First-principles data

According to r²SCAN, MnBiSr₂S₅ (#36) has a volume of the unit cell (Z = 4) of 885.2 Å³.

According to HSE06, NbSm₂Na₅O₈ (#12) has a volume of the unit cell of 437.8 Å³ and a number of atoms in the cell of 32.

At the r²SCAN level, MoSeS (Pm) shows a volume of the unit cell (6 atoms) of 122.5 Å³.

At the MACE-MPA-0 (machine-learned potential) level, GaAgGe₅ (#123) shows a volume of the unit cell (7 atoms) of 140.4 Å³.

At the r²SCAN level, MnInO3 (P63cm) shows a volume of the unit cell of 344.7 Å³ and a number of atoms in the cell of 30.

At the LAK level, AlIr₃V₂ (#123) shows a volume of the unit cell (6 atoms) of 83.31 Å³.

According to PBE0-1/3, magnesium aluminate (#63) has a volume of the unit cell of 235.1 Å³ and a number of atoms in the cell of 28.

At the PBE level, defect chalcopyrite Al₂HgS₄ shows a volume of the unit cell (Z = 2) of 327.3 Å³.